Simulation summary

compound; space group; functional; result
Ni2CoFe3(PO4)6; R3; r2SCAN+U; "Js 0.60 T; P(EF) 39 %"
LaEuRu4Si4; P4/mmm; DFT-r2SCAN; "Js 0.46 T; P(EF) 30 %"
CaBi3Ru4O14; C2; DFT-r2SCAN; "Js 0.029 T; P(EF) 15 %"
NiAgAu; P4/nmm; DFT-r2SCAN; "Js 0.17 T; P(EF) -53 %"
Hf6Co5Ru; Immm; DFT-r2SCAN; "Js 0.30 T; P(EF) 65 %"
VIr7; Fm-3m; DFT-r2SCAN; "Js 0.060 T; P(EF) 14 %"
Ac4Co3FeO12; P-1; r2SCAN+U; Js 0.43 T
Cs4Pa3Ge4O17; C2/m; DFT-r2SCAN; "Js 0.022 T; P(EF) 100 %"
Ba8Ag3Au2; Cmmm; DFT-r2SCAN; "Js 0.011 T; P(EF) 19 %"
MnAu6Ge; I4/mmm; DFT-r2SCAN; "Js 0.36 T; P(EF) -13 %"
K3NpPu3S8; R-3m; r2SCAN+rVV10; Js 0.49 T
Fe5O6; P-1; r2SCAN+U; "Js 0.00 T; min(E_non-FM) − EFM -93 meV per magnetic atom"